According to PBEsol, InGaAl2P4 (space group P222) has a conventional cell volume of 136.7 Å³ and a number of formula units Z of 1.